Computed values

TiAl in P-3m1 | r²SCAN+rVV10 | volume of the unit cell (4 atoms): 66.21 Å³ | volume per atom: 16.55 Å³
intermetallic Hf₈Ti₄Os₃Ru in I4/mmm, no. 139 | SevenNet-l3i5 (machine-learned potential) | unit cell volume (32 atoms): 588.2 Å³
calcium nickel oxide (CaNi₃O₇) in R3̄, no. 148 | r²SCANh | conventional cell volume (hexagonal axes, Z = 6): 731.9 Å³ | volume per atom: 11.09 Å³
HgGe₂Se₂Te in Cm, no. 8 | PBEsol | unit cell volume: 284.8 Å³ | number of formula units Z: 2 | volume per atom: 23.73 Å³
copper aluminum telluride (CuAlTe₂) in P4̄m2, no. 115 | r2SCAN | unit-cell volume: 109.5 Å³ | number of formula units Z: 1
zinc mercury selenide (ZnHgSe₂) in P3m1, no. 156 | SOGGA11 | unit cell volume: 225.4 Å³ | number of formula units Z: 2
Sr₂BaSi₃O₉ in R3m, no. 160 | HSE06 | cell volume V (hexagonal axes, Z = 3): 497.6 Å³ | volume per atom: 11.06 Å³
TaSe₄At in P1̄, no. 2 | r²SCAN+rVV10 | cell volume: 344.4 Å³ | number of atoms in the cell: 12 | volume per atom: 28.70 Å³
GaCdSbS in R3m, no. 160 | r²SCAN+rVV10 | volume of the conventional unit cell (hexagonal axes): 321.6 Å³ | number of formula units Z: 3
2H-WSe₂ | LDA | cell volume: 117.2 Å³ | number of formula units Z: 2 | volume per atom: 19.54 Å³
intermetallic BaMg₄Cd₄ in I4/mmm, no. 139 | PBEsol | volume of the unit cell (Z = 2): 445.5 Å³
Zn₃BeSe₂Te₂ in Pmm2, no. 25 | SevenNet-l3i5 (machine-learned potential) | conventional cell volume (8 atoms): 199.1 Å³